Q: What does optB88-vdW give for monoclinic SnZn$_{4}$SSe$_{4}$ (space group C2/m)?
A: The volume of the unit cell is 423.6 Å³, the number of atoms in the cell is 20 and the volume per atom is 21.18 Å³.

Task: estimate the r2SCAN result for PrCuGa2 (space group Cmcm).
Answer: cell volume 314.7 Å³, number of atoms in the cell 16 and volume per atom 19.67 Å³

Q: What does MACE-MPA-0 (machine-learned potential) give for hexagonal Zr$_{6}$FeTe$_{2}$ (space group P-62m)?
A: The cell volume V is 190.4 Å³ and the number of formula units Z is 1.

Task: estimate the r2SCAN result for trigonal YZr$_{2}$N (space group P-3m1).
Answer: unit cell volume (8 atoms) 158.1 Å³ and volume per atom 19.76 Å³

Task: estimate the r2SCAN+rVV10 result for tetragonal CsTl$_{4}$I$_{5}$ (space group P4/mmm).
Answer: unit cell volume 385.0 Å³, number of formula units Z 1 and volume per atom 38.50 Å³

Q: What does r2SCAN give for orthorhombic BeHg$_{3}$Se$_{3}$Te (space group Amm2)?
A: The volume of the unit cell (16 atoms) is 442.0 Å³ and the volume per atom is 27.62 Å³.

Q: What does r2SCAN+rVV10 give for triclinic PdBi$_{2}$F$_{12}$ (space group P-1)?
A: The unit-cell volume (Z = 1) is 192.1 Å³ and the volume per atom is 12.81 Å³.

Task: estimate the r2SCAN result for monoclinic Sr$_{2}$Pd$_{2}$Ga (space group C2/c).
Answer: unit-cell volume (Z = 4) 479.8 Å³

Task: estimate the r2SCAN result for tetragonal Tl$_{5}$Se$_{3}$ (space group I4/mcm).
Answer: cell volume V (Z = 4) 918.1 Å³

Task: estimate the PBEsol result for rhombohedral La$_{2}$FeAlO$_{6}$ (space group R-3).
Answer: volume of the conventional unit cell (hexagonal axes, Z = 3) 323.7 Å³

Q: What does r2SCAN give for hexagonal Ni$_{2}$Te$_{3}$ (space group P6$_{3}$/mmc)?
A: The unit-cell volume (Z = 2) is 218.5 Å³.

Task: estimate the PET-OMAD-S (machine-learned potential) result for tetragonal TeMoO$_{6}$ (space group P4mm).
Answer: cell volume V 114.4 Å³ and number of formula units Z 1